DFT results

| Crystal | Symmetry | Method | Result |
|---|---|---|---|
| monoclinic Sc2Cr4Ni3C3 | C2/c | r2SCAN | average partial charge on scandium by Bader partitioning 1.65 e; average partial charge on chromium by Bader partitioning 0.96 e; average partial charge on nickel by Bader partitioning -0.79 e; average partial charge on carbon by Bader partitioning -1.58 e |
| monoclinic HfZrTiNiPd3As4 | Pm | r2SCAN | average partial charge on hafnium by Bader partitioning 1.79 e; average partial charge on zirconium by Bader partitioning 1.64 e; average partial charge on titanium by Bader partitioning 1.44 e; average partial charge on nickel by Bader partitioning -0.16 e; average partial charge on palladium by Bader partitioning -0.48 e; average partial charge on arsenic by Bader partitioning -0.82 e |
| tetragonal Ca4LaTe5 | I4/mmm | r²SCAN+rVV10 | average partial charge on calcium by Bader partitioning 1.47 e; average partial charge on lanthanum by Bader partitioning 1.54 e; average partial charge on tellurium by Bader partitioning -1.48 e |
| cubic TaFeIrZn | F-43m | r2SCAN | average partial charge on tantalum by Bader partitioning 1.31 e; average partial charge on iron by Bader partitioning 0.01 e; average partial charge on iridium by Bader partitioning -1.59 e; average partial charge on zinc by Bader partitioning 0.26 e |